Computed values

We ran r2SCAN on the Ti 2p core level of MoSi2-type Ti$_2$Pd (reference: titanium, in space group 194) and found that its electron binding energy with the Fermi level taken as zero is 453.94 eV, its ΔBE is 0.14 eV, its initial-state contribution to the core-level shift is 0.13 eV and its final-state relaxation component of ΔBE is 0.01 eV. We ran r2SCAN on the Bi 4f core level of Al1 Bi1 Ti6 in Amm2, #38 (reference: bismuth, in space group 166) and found that its electron binding energy with the Fermi level taken as zero is 157.03 eV, its ΔBE is 0.03 eV, its initial-state contribution to the core-level shift is 0.08 eV and its final-state relaxation component of ΔBE is -0.05 eV. When the Rh 3d5/2 core level of Rh1 Ti2 in I4/mmm, #139 is calculated with HSE06, the electron binding energy with the Fermi level taken as zero is 305.85 eV. When the N 1s core level of Al3TiN4 in Pm-3m (reference: TiN, in space group 225) is calculated with r2SCAN, the electron binding energy with the Fermi level taken as zero is 398.03 eV, the ΔBE is 0.86 eV, the initial-state contribution to the core-level shift is 0.13 eV and the final-state relaxation component of ΔBE is 0.73 eV.